Simulation summary

As0.5Sb0.12Te0.38 glass was studied in r2SCAN with HSE06's shift (remark: a learned potential made the glass), where its optical constant n at 1550 nm equals 4.540.

Within DFT-r2SCAN, tetragonal SrCu4P3 in P4/mmm is found to have a theoretical band gap of 0.00 eV.